| Formula | Symmetry | System | Functional | Remark | Result |
|---|---|---|---|---|---|
| Sn2Fe3 | R-3m | - | DFT-PBEsol | - | volume 15.5 Å³ per atom |
| SbOF3 | P-1 | - | r2SCAN+rVV10 | - | elastic constant (C44) 7.7 GPa; elastic constant (C55) 19.4 GPa; elastic constant (C66) 10.1 GPa; elastic constant (C14) 0.2 GPa; elastic constant (C15) -5.8 GPa; elastic constant (C16) -2.8 GPa |
| AuAgBr3 | P-1 | - | r2SCAN+rVV10 | - | nearest neighbours (Au–Br) 2.52 Å; nearest neighbours (Ag–Br) 2.71 Å |
| RhMgDy4 | F-43m | - | DFT-r2SCAN | metallic, and in good metals electrons carry most of the heat | bulk over shear modulus 2.28; longitudinal sound speed 3.33 km/s; transverse sound speed 1.75 km/s; mean sound speed 1.96 km/s; Debye temperature 195 K; minimum lattice thermal conductivity 0.43 W/(m K) |
| AlGa2Ni3 | P212121 | - | DFT-r2SCAN | - | volume 12.1 Å³ per atom |
| Ba3NaSbO6 | R-3c | - | DFT-r2SCAN | - | volume 16.6 Å³ per atom |
| Pb2ZrTaO6 | Fm-3m | - | SevenNet-l3i5 (machine-learned potential) | - | volume 14.3 Å³ per atom |
| Cd4ZnS5 | R3m | Cd vacancy, site 3a at 0 0 0.2, in the growth that favours it most | r2SCAN with HSE06 band edges | further charges may be stable | formation energy with Fermi level at valence band top (charge +4) 1.10 eV; formation energy with Fermi level at valence band top (charge +3) 1.35 eV; formation energy with Fermi level at valence band top (charge +2) 1.29 eV; formation energy with Fermi level at valence band top (charge +1) 2.09 eV; formation energy with Fermi level at valence band top (charge 0) 2.52 eV; formation energy with Fermi level at valence band top (charge -1) 3.11 eV |
| LiNO3·3H2O | Cmcm | - | r2SCAN+rVV10 shifted to the HSE06 gap | - | onset of direct absorption at 1 per μm 5.92 eV; calculated onset above band gap 0.46 eV; onset of direct absorption at 10 per μm 6.74 eV; direct absorption at 589 nm 0.00 per μm; efficiency of an ideal solar cell 0.5 μm thick by direct absorption 0.0 % |
| ThBaK2S4 | P2/m | - | r2SCAN+rVV10 | - | band centre from the valence band top (filled shells, Th 5f) -0.81 eV; electrons per atom (filled shells, S 3p) 5.0; band centre from the valence band top (filled shells, S 3p) -1.13 eV |
| Ni2TaAl | P4/mmm | - | HSEsol | doubtful | mean Fermi velocity 6.102 10⁵ m/s |
| PdMg3Y | P21/m | - | DFT-r2SCAN | - | elastic constant (C11) 95.2 GPa; elastic constant (C12) 29.7 GPa; elastic constant (C13) 40.3 GPa; elastic constant (C22) 101 GPa; elastic constant (C23) 24.8 GPa; elastic constant (C33) 102 GPa |
| As2P | Cm | - | r2SCAN+rVV10 shifted to the HSE06 gap | - | refractive index at 589 nm (at 18° from c) 3.74; refractive index at 589 nm (at 50° from a) 4.16; refractive index at 589 nm (along b) 4.26 |
| CaSr4Te5 | I4/mmm | - | r2SCAN shifted to the HSE06 gap with spin–orbit coupling | - | refractive index at long wavelengths 2.35; electronic permittivity 5.53; refractive index at 589 nm 2.53; birefringence at long wavelengths 0.001; birefringence at 589 nm 0.002; onset of direct absorption at 1 per μm 2.93 eV |
| Sc4PtIn12 | Im-3m | - | DFT-r2SCAN | - | states at Fermi level with spin-orbit coupling 0.28 per eV per atom |
| Zn2Pd4HfMg | P4/mmm | - | DFT-r2SCAN | - | bulk modulus 145 GPa |